* La5AuZn4 (space group P4/mmm): r2SCAN modulus of hydrostatic compression 53.2 GPa